DFT results

We ran PET-OMat-S (machine-learned potential) on silver tetracyanoborate (P-43m) and found that its unit cell volume (10 atoms) is 191.6 Å³.